Simulation summary

| Crystal | Space group | System | Method | Remark | Result |
|---|---|---|---|---|---|
| LaNi$_2$P$_2$ | I4/mmm | +2% biaxial strain in the (001) plane, other dimensions held | AM05 | - | density of states within about 0.2 eV of the Fermi energy 0.386 states/eV per atom; ΔE vs. the undeformed cell 11.97 meV/atom; mean in-plane stress (negative in compression) 6.338 GPa |
| tetragonal KHF$_2$ | - | holes | r2SCAN with spin–orbit coupling | The holes are so heavy that they may hop rather than move in bands, which the calculation assumes | peak thermoelectric power factor per relaxation time at 300 K 25 ×10¹⁰ W/(m K² s); peak thermoelectric power factor per relaxation time at 600 K 30 ×10¹⁰ W/(m K² s); peak thermoelectric power factor per relaxation time at 900 K 26 ×10¹⁰ W/(m K² s) |